First-principles data

Sr3MgTa2O9 [P-3m1] by DD-r²SCANH with spin-orbit coupling → Eg^dir − Eg (DD-r2SCANH) 0.26 eV